When rhombohedral Y(NH₂)₃ [R3̄] is calculated with r2SCAN+U, at the ground state's structure, the estimated depth of the Ce³⁺ 5d level below the conduction band edge is 0.00 eV.

When tetragonal V₄Al₅ [I4/mmm] is calculated with DFT (PBEsol), the lattice parameter along the a axis is 8.458 angstrom, the c is 3.548 angstrom, the D_calc is 4.432 g/cm³, the mean nearest-neighbor separation is 2.640 angstrom and the average nearest-neighbor distance around V (CN = 12) is 2.712 angstrom.

When cubic Y₁₂Ni₆Pb(211) surface [Im3̄] (outermost layer Y, subsurface a half layer of Y and Ni) is calculated with DFT (r2SCAN), the E_vac − E_F is 3.05 eV.

When Rb2SnSi3O9 [P63/m] is calculated with DFT (r2SCAN), the ΔE_hull is 0.0 meV/atom, the cohesive energy per atom is 5.64 eV atom⁻¹, the D_calc is 4.02 g/cm³ and the ΔE_f with SOC is -2.682 eV atom⁻¹.

We ran r2SCAN + spin-orbit coupling on holes in ZnAlON [Pca21] and found that its maximum PF/τ at 300 K with a Seebeck coefficient of at least 100 μV/K in magnitude is 9.3 ×10¹⁰ W/(m K² s).

When tetragonal Ag₄SiO₄ [P4₂/n] is calculated with a photodiode's simulation (drift-diffusion, with HSE06's gap and AMSET on r2SCAN's bands), the photodiode cut-off frequency is 2.188 GHz, the bandwidth × quantum efficiency is 2.19 GHz, the saturation photocurrent density is 141.6 A/cm² and the quantum efficiency η at λ = 213 nm is 100 %.

When monoclinic Mg₈Ir₂In [Cm] is calculated with DFT (r2SCAN), the enthalpy of formation is -0.21 eV atom⁻¹.

When trigonal Bi₂In₂Se₅ [P3m1] is calculated with r2SCAN+rVV10, the calculated band gap E_g is 0.57 eV.

When monoclinic Ag₂Zn₂GeSiTe₆ [P2₁] is calculated with DFT (r2SCAN), the D_calc is 5.38 g/cm³, the decomposition energy ΔE_d (compound minus competing phases) is 38 meV/atom and the cohesive energy per atom is 2.79 eV atom⁻¹.

We ran r2SCAN+U on La2CoGeO6 [P21/c] (at 300 K) and found that its frequency below which phonons contribute 50% of κ_L is 52 cm^-1 and its frequency below which phonons contribute 90% of κ_L is 219 cm^-1.

We ran r2SCAN+rVV10 on the Co (0001)/wurtzite-structured GaN (112̄0) interface (remark: this method failed its lab check) and found that its work of separation is 2.20 J/m2, its work of adhesion (capped at twice the metal surface energy) is 2.20 J/m2 and its angle of contact is 98 °.

We ran DFT (r2SCAN) on monoclinic Sr₂CeCu₂S₅ [C2/m] and found that its electron effective mass along b is 7.2 mₑ.

When orthorhombic CdZn₄Se₄Te [Imm2] is calculated with Stillinger-Weber (force field), the lowest ω_opt(Γ) (< 0 if imaginary) is 50.07 cm^-1.

We ran r2SCAN+D3(BJ) on rhombohedral TiF [R3̄m] and found that its lattice parameter along the a axis is 2.945 angstrom, its c is 20.59 angstrom, its D_calc is 4.309 g/cm³, its mean nearest-neighbor separation is 2.091 angstrom, its d_min(F–first shell) is 2.091 angstrom and its distance from F to its farthest first-shell neighbor is 2.091 angstrom.

When 2H-MoTe2 [P63/mmc] (-0.75% biaxial strain in the (11-20) plane) is calculated with hybrid DFT (HSE06) (remark: doubtful), the electron effective mass is 0.47 mₑ.

We ran DFT (r2SCAN) on RbKF2 [Fm-3m] and found that its lowest ω_opt(Γ) (< 0 if imaginary) is 131.6 cm^-1.

We ran r2SCAN + spin-orbit coupling on monoclinic Rb₂Hg₂PdCl₈ [C2/m] (remark: The holes are so heavy that they may hop rather than move in bands, which the calculation assumes) and found that its intrinsic S(900 K) along the σ_max axis is -1089 μV/K.

We ran DFT (r2SCAN) on YGa2Sn2 [Cmcm] and found that its electric field gradient (EFG) V_zz at yttrium nuclei is -2.34 ×10²¹ V/m² and its electric field gradient asymmetry η at the yttrium nucleus is 0.35.

When the (201) surface of HfZr5Si4 [P4/m] is calculated with DFT (r2SCAN), the surface energy per unit area is 2.00 J/m2.

We ran DFT (r2SCAN) on monoclinic Y₂RuO₆ [C2/c] and found that its calculated band gap E_g is 1.02 eV.

When mobile electrons in monoclinic Sr₂ZnTeO₆ [C2/m] is calculated with HSE06 + spin-orbit coupling, the thermoelectric power (TEP) at 900 K with doping of 1e+18 per cubic centimetre is -500 μV/K, the thermoelectric power (TEP) at 900 K with doping of 1e+19 per cubic centimetre is -305 μV/K and the thermoelectric power (TEP) at 900 K with doping of 1e+20 per cubic centimetre is -129 μV/K.

We ran r2SCAN+rVV10 on Pnma Ru₄Si₃ (001) on top of Im3̄m Mo (110) and found that its work of separation is 4.76 J/m2, its shortest nearest-neighbour distance across the interface is 2.41 angstrom and its contact potential difference Φ(Ru₄Si₃) − Φ(Mo) is -0.0989 eV.

When monoclinic SnGeS₂ [P2₁/m] is calculated with r2SCAN+rVV10, the ratio of bulk modulus to shear modulus is 1.41, the longitudinal sound velocity v_L is 3.60 km s⁻¹, the shear-wave speed c_s is 2.17 km s⁻¹, the v_m is 2.40 km s⁻¹, the Debye temperature (Θ_D) is 252 K and the κ_ph,min is 0.55 W m-1 K-1.

When orthorhombic K₂ZnSi₂O₆ [C222₁] is calculated with r2SCAN shifted to the HSE06 gap, the static index of refraction (electronic only) is 1.58, the ε_∞ is 2.50, the RI at 589 nm is 1.59, the long-wavelength birefringence is 0.007, the refractive-index anisotropy at 589 nm is 0.006 and the ν_d is 68.